DFT results

BaRh2GaAs [I4mm]
functional: DFT-HSE06
computed band-gap energy: 0.00 eV

RbCdSbBr3Cl3 [No. 1], -0.8% strain applied along the [100] axis
functional: SCAN+rVV10
computed band-gap energy: 3.35 eV